ordered Sb2Se0.5Te2.5 in C2/m, 2D sheet, 1 layer
functional: LDA
cleavage energy: 0.4 J m⁻²

BiSbSeTe2 in R3m, sheet, 2 layers
functional: r²SCAN+D3(BJ)
cleavage energy: 0.3 J m⁻²

ordered W0.5Mo0.5Se2 in Pmma, 2D sheet, 2 layers
functional: r²SCAN+rVV10
cleavage energy: 0.4 J m⁻²

BiSbTe3 in C2/m, sheet, 1 layer
functional: PBE+D3(BJ)
cleavage energy: 0.5 J m⁻²

GeBiSbSe4 in R3m, sheet, 1 layer
functional: LDA
cleavage energy: 0.4 J m⁻²

Hg2PBr in R3m, 2D sheet, 3 layers
functional: PBE+D3(BJ)
cleavage energy: 0.3 J m⁻²

As4P3Br3 in Cm, 2D sheet, 2 layers
functional: PET-MAD-S 1.6+D3(BJ) (machine-learned potential)
cleavage energy: 0.3 J m⁻²

NbW2S6 in Cm, 2D sheet, 2 layers
functional: PBE+D3(BJ)
cleavage energy: 0.6 J m⁻²